{"formula": "LaPtAl", "sg": "Pbcm", "xc": "DFT-r2SCAN", "resistivity times mean free path along worst axis [×10⁻¹⁶ Ω m²]": 44.4}
{"formula": "Mg3PdZn2", "sg": "P4/mmm", "xc": "DFT-r2SCAN", "resistivity times mean free path along worst axis [×10⁻¹⁶ Ω m²]": 12.7}
{"formula": "ordered Ta2.5Nb0.5W2", "sg": "P4/mmm", "xc": "DFT-r2SCAN", "resistivity times mean free path along worst axis [×10⁻¹⁶ Ω m²]": 13.0}
{"formula": "RhBiSb", "sg": "P21/c", "xc": "DFT-r2SCAN", "resistivity times mean free path along worst axis [×10⁻¹⁶ Ω m²]": 42.6}
{"formula": "Mg6IrPd2", "sg": "P-3m1", "xc": "DFT-r2SCAN", "resistivity times mean free path along worst axis [×10⁻¹⁶ Ω m²]": 14.9}
{"formula": "Mg4ZnSn", "sg": "R-3m", "xc": "DFT-r2SCAN", "resistivity times mean free path along worst axis [×10⁻¹⁶ Ω m²]": 16.3}
{"formula": "Ca2Au3", "sg": "P4/mbm", "xc": "DFT-r2SCAN", "resistivity times mean free path along worst axis [×10⁻¹⁶ Ω m²]": 20.6}
{"formula": "Mg4PdAg2In", "sg": "R-3m", "xc": "DFT-r2SCAN", "resistivity times mean free path along worst axis [×10⁻¹⁶ Ω m²]": 12.2}
{"formula": "Ti5NbC6", "sg": "C2/m", "xc": "DFT-r2SCAN", "resistivity times mean free path along worst axis [×10⁻¹⁶ Ω m²]": 16.2}
{"formula": "La3YIn2", "sg": "Pmc21", "xc": "DFT-r2SCAN", "resistivity times mean free path along worst axis [×10⁻¹⁶ Ω m²]": 48.0}
{"formula": "BaSrZn2Ge2", "sg": "P-3m1", "xc": "DFT-r2SCAN", "resistivity times mean free path along worst axis [×10⁻¹⁶ Ω m²]": 183}
{"formula": "LaRuAsN", "sg": "P4/nmm", "xc": "DFT-r2SCAN", "resistivity times mean free path along worst axis [×10⁻¹⁶ Ω m²]": 28.4}
{"formula": "AgAu2SnTe4", "sg": "I-42m", "xc": "r2SCAN+rVV10", "resistivity times mean free path along worst axis [×10⁻¹⁶ Ω m²]": 31.5}
{"formula": "manganese diboride", "sg": "Pmmn", "xc": "DFT-r2SCAN", "resistivity times mean free path along worst axis [×10⁻¹⁶ Ω m²]": 35.0}
{"formula": "SrCuP", "sg": "P63/mmc", "xc": "DFT-r2SCAN", "resistivity times mean free path along worst axis [×10⁻¹⁶ Ω m²]": 860}
{"formula": "HfRuB4", "sg": "Cmmm", "xc": "DFT-r2SCAN", "resistivity times mean free path along worst axis [×10⁻¹⁶ Ω m²]": 19.6}
{"formula": "LaZnSn", "sg": "P63/mmc", "xc": "DFT-r2SCAN", "resistivity times mean free path along worst axis [×10⁻¹⁶ Ω m²]": 23.9}
{"formula": "HfV5Mo6", "sg": "Immm", "xc": "DFT-r2SCAN", "resistivity times mean free path along worst axis [×10⁻¹⁶ Ω m²]": 9.22}
{"formula": "TiPt6Al", "sg": "P4/mmm", "xc": "DFT-r2SCAN", "resistivity times mean free path along worst axis [×10⁻¹⁶ Ω m²]": 17.0}
{"formula": "FePd12Ag3", "sg": "P4/mmm", "xc": "DFT-r2SCAN", "resistivity times mean free path along worst axis [×10⁻¹⁶ Ω m²]": 10.8, "spin polarisation of current [%]": 42}
{"formula": "NdRhGe2", "sg": "Cmcm", "xc": "DFT-r2SCAN", "resistivity times mean free path along worst axis [×10⁻¹⁶ Ω m²]": 38.6}
{"formula": "TiTc4Al", "sg": "Cmmm", "xc": "DFT-r2SCAN", "resistivity times mean free path along worst axis [×10⁻¹⁶ Ω m²]": 19.9}
{"formula": "Ba2Au3Ga6", "sg": "P-62m", "xc": "DFT-r2SCAN", "resistivity times mean free path along worst axis [×10⁻¹⁶ Ω m²]": 31.3}
{"formula": "GeNb2Se6", "sg": "C2/m", "xc": "r2SCAN+rVV10", "resistivity times mean free path along worst axis [×10⁻¹⁶ Ω m²]": 416}
{"formula": "AuIn2Se4", "sg": "I-4", "xc": "r2SCAN+rVV10", "resistivity times mean free path along worst axis [×10⁻¹⁶ Ω m²]": 26.9}
{"formula": "Ca2Cu15Al2", "sg": "R-3m", "xc": "DFT-r2SCAN", "resistivity times mean free path along worst axis [×10⁻¹⁶ Ω m²]": 13.0}
{"formula": "Y7RuBr12", "sg": "R-3", "xc": "r2SCAN+rVV10", "resistivity times mean free path along worst axis [×10⁻¹⁶ Ω m²]": 256, "spin polarisation of current [%]": -100}
{"formula": "Ba2PdGa4Ge3", "sg": "P-4m2", "xc": "DFT-r2SCAN", "resistivity times mean free path along worst axis [×10⁻¹⁶ Ω m²]": 84.3}
{"formula": "Y5NiIn2", "sg": "Pbam", "xc": "DFT-r2SCAN", "resistivity times mean free path along worst axis [×10⁻¹⁶ Ω m²]": 38.8, "spin polarisation of current [%]": 3}
{"formula": "V2CoPt", "sg": "P4/mmm", "xc": "DFT-r2SCAN", "resistivity times mean free path along worst axis [×10⁻¹⁶ Ω m²]": 14.5}
{"formula": "ScHfB4", "sg": "P6/mmm", "xc": "DFT-r2SCAN", "resistivity times mean free path along worst axis [×10⁻¹⁶ Ω m²]": 12.8}
{"formula": "Ca2MgAu3Ge4", "sg": "P-4m2", "xc": "DFT-r2SCAN", "resistivity times mean free path along worst axis [×10⁻¹⁶ Ω m²]": 31.3}